| Compound | Symmetry | Method | ΔHf [eV per atom] |
|---|---|---|---|
| Pd3PtIn2 | Cmmm | r2SCAN meta-GGA | -0.52 |